wurtzite InP / PBE+rVV10L / cell volume (Z = 2): 104.3 Å³